compound	symmetry	system	functional	remark	result
Ta3N5	Cmcm	Ni on Ta's site, site 8f at 0 0.13 0.56	r2SCAN with HSE06 band edges	further charges may be stable	spectral width of the emission at T = 300 K (h⁺ capture, initial q = -2) 0.43 eV
Fr2RaU2O7	I4/mmm	-	r2SCAN+U	-	magnetic moment per atom 0.0 μB per atom
Hf<sub>2</sub>SnSSe<sub>5</sub>	P3m1	-	r2SCAN0	-	computed minimum vertical band gap 2.747 eV
Ga<sub>4</sub>PAsSb<sub>2</sub>	Pmm2	-	HSE	-	softest optical mode frequency at q = 0 (negative if unstable) 60.44 cm^-1